Calculated properties

| formula | space group | functional | elastic constant C11 [GPa] | elastic constant C12 [GPa] | elastic constant C13 [GPa] | elastic constant C22 [GPa] | elastic constant C23 [GPa] | elastic constant C33 [GPa] |
|---|---|---|---|---|---|---|---|---|
| β-germanium disulphide | P21/c, monoclinic | r2SCAN+rVV10 | 57.2 | 6.1 | 3.3 | 57.2 | 3.6 | 17.2 |